DFT results

[self-consistent phonons (a learned potential corrected by r2SCAN+rVV10, on DFT's structure as the potential relaxed it when warm)] BiKCs2 (P63/mmc, hexagonal), temperature: 600: minimum static SCPH frequency in the supercell at 600 K with a machine-learned potential corrected to r2SCAN = 14 cm-1, static-limit frequency of the lowest-lying mode that doubles the unit cell, from SCPH at 600 K with a machine-learned potential corrected to the r2SCAN level = 14 cm-1, static ω(Γ) of the lowest optical branch at T = 600 K (SCPH, ML potential corrected to r2SCAN) = 23 cm-1, degree of anharmonicity at 600 K (SCPH, machine-learned potential corrected to r2SCAN+rVV10) = 0.85, vibrational contribution to the free energy at 600 K by SCPH with an interatomic potential corrected to the r2SCAN level = -324.1 meV/atom, SCPH vibrational entropy S_vib at 600 K (r2SCAN-corrected potential) = 308.4 J/(mol K)